Simulation summary

crystal  symmetry  system  functional  remark  formation energy (EF = Eg/2) [eV]
ZrP2S6  P42/m  interstitial H, in the growth that favours it most  r²SCAN with HSE06 band edges  -  1.20
Sr3In2P4  Pnnm  Dy_Sr center, site 2a at 0 0 0, in the growth that favours it most  r²SCAN+rVV10 with HSE06 band edges  -  0.44
Rb2Sb2Se3S  P1  V_Rb center, site 1a at 0.31 0.71 0.48, in the growth that favours it most  r²SCAN+rVV10 with HSE06 band edges  -  0.47
Ba3CaSi2  Ibam  N on Si's site, in the growth that favours it most  r²SCAN with HSE06 band edges  further charges may be stable  1.38
half-Heusler ScPtSb  F-43m  V_Pt center, in the growth that favours it most  r²SCAN with HSE06 band edges  further charges may be stable  0.76
Pb3GeO5  P2_1  H_i center, in the growth that favours it most  r²SCAN with HSE06 band edges  -  0.48
GeNb2Te4  P21/c  Sb on Te's site, site 4e at 0.06 0.01 0.38, in the growth that favours it most  r²SCAN+rVV10 with HSE06 band edges  -  0.49
ScAlCO  P63mc  Mg on Sc's site, in the growth that favours it most  r²SCAN with HSE06 band edges  -  0.84
BiInO3  Pna2_1  vanadium atom occupying an In lattice site, in the growth that favours it most  r²SCAN with HSE06 band edges  -  1.17
Ta3SBr7  Cm  O on Br's site, site 4b at 0.18 0.25 0.27, in the growth that favours it most  r²SCAN+rVV10 with HSE06 band edges  -  0.74
ScSbTe3  Pnma  Te_i center, in the growth that favours it most  r²SCAN+rVV10 with HSE06 band edges  further charges may be stable  1.91
CdAsP  I2_12_12_1  C_P center, in the growth that favours it most  r²SCAN with HSE06 band edges  -  3.02
NaCdAs  Pnma  V_Cd center, in the growth that favours it most  r²SCAN with HSE06 band edges  -  1.37
Ag2In2Se3S  C2  F_S center, in the growth that favours it most  r²SCAN+rVV10 with HSE06 band edges  further charges may be stable  1.08
Rh2O3(II)  -  O_i center, in the growth that favours it most  r²SCAN with HSE06 band edges  -  4.40
ScInS2  R-3m  Sn_In center, in the growth that favours it most  r²SCAN with HSE06 band edges  -  0.96
C10H8Cl4O6Pb  C2/c  V_H center, site 8f at 0.23 0.42 0.75, in equilibrium with the phases into which the crystal would decompose  r²SCAN+rVV10 with HSE06 band edges  -  1.08
Sr2CuGaO3S  P4/nmm  Mg_Cu center, in the growth that favours it most  r²SCAN with HSE06 band edges  -  2.27
BaBi2B4O10  P21/c  O vacancy, site 4e at 0.44 0.12 0.41, in the growth that favours it most  r²SCAN with HSE06 band edges  further charges may be stable  1.57
orthorhombic Bi2Se3  Pnma  Se vacancy, site 4c at 0.22 0.25 0.3, in the growth that favours it most  r²SCAN+rVV10 with HSE06 band edges  further charges may be stable  0.31
Mg2Zn3SeS4  I-4m2  Mg vacancy, in the growth that favours it most  r²SCAN with HSE06 band edges  further charges may be stable  1.41
orthorhombic LaInO3  Pnma  Zr_La center, in the growth that favours it most  r²SCAN with HSE06 band edges  further charges may be stable  0.76
Cs2O2  Immm  H_i center, in the growth that favours it most  r²SCAN+rVV10 with HSE06 band edges  further charges may be stable  0.41
pyrite-type PtP2  Pa-3  S_P center, in the growth that favours it most  r²SCAN with HSE06 band edges  further charges may be stable  0.30
Ca2Sb2S5  P2_1/c  V_Sb center, site 4e at 0.12 0.74 0.57, in the growth that favours it most  r²SCAN+rVV10 with HSE06 band edges  -  0.95
La2CuGaSe5  Cmc21  La vacancy, site 4a at 0 0.13 0.38, in the growth that favours it most  r²SCAN+rVV10 with HSE06 band edges  -  1.90
Sr2YTaO6  P2_1/c  Zr_Y center, in the growth that favours it most  r²SCAN with HSE06 band edges  -  -1.56
NaYRuH6  F-43m  interstitial Na, in the growth that favours it most  r²SCAN with HSE06 band edges  -  0.44
CaMgSe2  R-3m  V_Ca center, in the growth that favours it most  r²SCAN with HSE06 band edges  -  -0.49
PX-phase PbTiO3  -  N_O center, site 8h at 0.03 0.6 0, in the growth that favours it most  r²SCAN with HSE06 band edges  -  2.67
BaCaTe4  P4/nbm  H_i center, in the growth that favours it most  r²SCAN+rVV10 with HSE06 band edges  further charges may be stable  1.80
CaMgSi  Pnma  Si_i center, in the growth that favours it most  r²SCAN with HSE06 band edges  further charges may be stable  2.38